Q: What does r2SCAN+rVV10 give for K3MoO(SH)S3 (Pmn21)?
A: The unit-cell volume is 482.6 Å³ and the number of atoms in the cell is 20.

Task: estimate the GFN1-xTB (tight binding) result for B₅AlP₅As (No. 156).
Answer: volume of the unit cell 163.2 Å³ and number of atoms in the cell 12

Task: estimate the r2SCAN meta-GGA result for LiNi2S2 (P-3m1).
Answer: cell volume (5 atoms) 70.80 Å³

Task: estimate the DFT (PBEsol) result for TiMo₂Si₂C₅ (No. 156).
Answer: unit cell volume (10 atoms) 117.0 Å³

Task: estimate the PET-OMat-S (machine-learned potential) result for γ-TeO2 (P212121).
Answer: volume of the unit cell (Z = 4) 204.2 Å³

Task: estimate the HSE03 result for Ba₃Ca (No. 225).
Answer: unit cell volume 961.1 Å³, number of atoms in the cell 16 and volume per atom 60.07 Å³

Task: estimate the DFT (PBEsol) result for BiSbSe₃ (No. 11).
Answer: volume of the conventional unit cell (Z = 2) 292.8 Å³

Q: What does r2SCAN meta-GGA give for Cs₂MgF₄ (No. 139)?
A: The volume of the unit cell (Z = 2) is 257.6 Å³ and the volume per atom is 18.40 Å³.

Q: What does r2SCAN+rVV10 give for La3RuI3 (P21/m)?
A: The unit-cell volume (14 atoms) is 509.2 Å³.

Task: estimate the r2SCAN meta-GGA result for Er2NiSb2 (R3m).
Answer: unit cell volume (hexagonal axes) 361.1 Å³, number of atoms in the cell 15 and volume per atom 24.07 Å³

Q: What does r2SCAN meta-GGA give for ScMgMn₂Ge₂ (No. 99)?
A: The unit cell volume is 104.0 Å³ and the number of atoms in the cell is 6.

Q: What does vdW-DF-cx give for trigonal selenium?
A: The unit cell volume is 72.67 Å³, the number of atoms in the cell is 3 and the volume per atom is 24.22 Å³.

Task: estimate the HSE06 hybrid DFT result for GaAlTe₂Se (No. 9).
Answer: cell volume V (Z = 4) 611.3 Å³

Q: What does r2SCAN meta-GGA give for ScAl18N17 (P3m1)?
A: The volume of the unit cell (36 atoms) is 396.7 Å³.

Task: estimate the DFT (PBE) result for C40 TaSi2 (P6222).
Answer: unit-cell volume 132.3 Å³ and number of formula units Z 3

Task: estimate the PET-OMAD-S (machine-learned potential) result for Sc₂GaN₃ (No. 12).
Answer: cell volume V (Z = 4) 254.6 Å³

Task: estimate the DFT (PBEsol) result for Pb5ZnS6 (P-3m1).
Answer: unit-cell volume 286.3 Å³ and number of atoms in the cell 12

Q: What does HSE06 hybrid DFT give for potassium fluorozirconate (K₂ZrF₆) (No. 162)?
A: The volume of the conventional unit cell (9 atoms) is 167.3 Å³.

Q: What does MACE-MPA-0+D3(BJ) (machine-learned potential) give for BeCd₄Zn₃Te₈ (No. 6)?
A: The unit cell volume (16 atoms) is 493.2 Å³.

Task: estimate the PBE+D3 result for antimony triselenide (Sb₂Se₃) (No. 62).
Answer: volume of the unit cell (20 atoms) 564.2 Å³

Q: What does r2SCAN meta-GGA give for CaLuLiS₃ (No. 12)?
A: The unit cell volume is 491.5 Å³ and the number of atoms in the cell is 24.

Q: What does DFT (PBEsol) give for NaRhSe2 (R-3m)?
A: The unit cell volume (hexagonal axes, 12 atoms) is 240.9 Å³ and the volume per atom is 20.07 Å³.

Q: What does r2SCAN meta-GGA give for BaAu₂Ge₂ (No. 139)?
A: The volume of the unit cell is 228.5 Å³ and the number of formula units Z is 2.

Task: estimate the r2SCAN+D4 result for SiSb (No. 12).
Answer: unit cell volume (Z = 12) 678.7 Å³ and volume per atom 28.28 Å³